Simulation summary

Formula  Symmetry  Case  Functional  Result  experiment
rhombohedral HfZr3C3N  R3m, rhombohedral  -  r2SCAN  density 8.21 g/cm³; cohesive energy 7.68 eV/atom; states at Fermi level 0.14 per eV per atom  -
cubic MnGa4  Im-3m, cubic  -  r2SCAN  density 6.42 g/cm³; energy above competing phases -36 meV/atom; cohesive energy 3.06 eV/atom; states at Fermi level 0.22 per eV per atom  -
hexagonal ScIrSn  P-62m, hexagonal  -  PBE  density 10.30 g/cm³; energy above competing phases -85 meV/atom; cohesive energy 5.66 eV/atom; states at Fermi level 0.52 per eV per atom  -
orthorhombic Th2Rh5B4  Fmmm, orthorhombic  -  r2SCAN  density 10.95 g/cm³; cohesive energy 6.52 eV/atom; states at Fermi level 0.427 per eV per atom  -
tetragonal Cu2ScO4  I41/a, tetragonal  -  r2SCAN  density 5.67 g/cm³; energy above competing phases 3 meV/atom; cohesive energy 5.13 eV/atom  -
monoclinic Cs2Hg2I5Br  C2, monoclinic  -  r2SCAN  density 4.87 g/cm³; energy above competing phases 4 meV/atom; cohesive energy 1.99 eV/atom  -
monoclinic CrFeP2  P21/m, monoclinic  spin-restricted  r2SCAN  density 6.10 g/cm³; cohesive energy 4.10 eV/atom; states at Fermi level 0.976 per eV per atom  -
Sc3OsAl3Si2  P-62m  -  r2SCAN  density 4.98 g/cm³; energy above competing phases -49 meV/atom; cohesive energy 5.26 eV/atom; states at Fermi level 0.21 per eV per atom  -
cubic Rb2AgAu  Fm-3m, cubic  -  r2SCAN  density 5.49 g/cm³; cohesive energy 2.02 eV/atom; states at Fermi level 0.04 per eV per atom  -
orthorhombic SrVF4  Cmc21, orthorhombic  -  r2SCAN+U  density 4.15 g/cm³; energy above competing phases 37 meV/atom  -
monoclinic CaGa2I4  C2/m, monoclinic  -  r2SCAN+rVV10  density 4.56 g/cm³; energy above competing phases 57 meV/atom; cohesive energy 2.97 eV/atom  -
hexagonal CsKPt  P63/mmc, hexagonal  -  r2SCAN+rVV10  density 6.30 g/cm³; cohesive energy 2.64 eV/atom  -
cubic Li2IrSb  F-43m, cubic  -  r2SCAN  density 9.06 g/cm³; energy above competing phases 70 meV/atom; cohesive energy 3.69 eV/atom; states at Fermi level 0.43 per eV per atom  -
cubic Mg2RhGa  F-43m, cubic  -  r2SCAN  density 5.86 g/cm³; cohesive energy 3.30 eV/atom; states at Fermi level 0.39 per eV per atom  -
SrLaNi4P4  P4/mmm  no spin  r2SCAN  density 5.92 g/cm³; cohesive energy 4.75 eV/atom; states at Fermi level 0.62 per eV per atom  -
pyrite-type RhSe2  Pa-3  -  r2SCAN  density 7.83 g/cm³; energy above competing phases 62 meV/atom; cohesive energy 3.95 eV/atom; states at Fermi level 0.74 per eV per atom  density 8.012 g/cm³ (pyrite, powder, X-ray density)
monoclinic CsBiHg2Cl6  Pc, monoclinic  -  r2SCAN+rVV10  density 5.29 g/cm³; energy above competing phases 26 meV/atom; cohesive energy 2.54 eV/atom  -
triclinic Sr2FeOsO6  P-1, triclinic  -  PBE+U  density 6.55 g/cm³  -
B1 MgSe  -  -  r2SCAN  density 4.19 g/cm³; energy above competing phases 11 meV/atom; cohesive energy 3.58 eV/atom  density 4.21 g/cm³ (rock salt); MgSe (phase not stated): cohesive energy 662 kJ/mol (heats of formation)
zircon-type ScVO4  I41/amd, tetragonal  -  r2SCAN+rVV10  density 3.81 g/cm³; energy above competing phases -81 meV/atom; cohesive energy 6.61 eV/atom  density 3600 kg/m³
tetragonal ArTl2PdF6  I4/mmm, tetragonal  -  r2SCAN  density 5.50 g/cm³; energy above competing phases 63 meV/atom; cohesive energy 2.94 eV/atom  -
tetragonal ThNiAl3  I4mm, tetragonal  -  r2SCAN  density 6.68 g/cm³; energy above competing phases -11 meV/atom; cohesive energy 4.88 eV/atom; states at Fermi level 0.25 per eV per atom  -
tetragonal Rb2UO4  I4/mmm, tetragonal  -  r2SCAN  density 5.92 g/cm³; cohesive energy 5.46 eV/atom  -
FeCrO2(OH)2  Pm  -  r2SCAN+rVV10  density 4.51 g/cm³; energy above competing phases 5 meV/atom; cohesive energy 4.82 eV/atom  -